Calculated properties

At the HSE06 hybrid DFT level, CsTaTeO₆ (No. 74) shows a calculated E_gap of 4.18 eV.

At the r2SCAN meta-GGA level, AcTcO4F2 (P1) shows a calculated E_gap of 3.85 eV.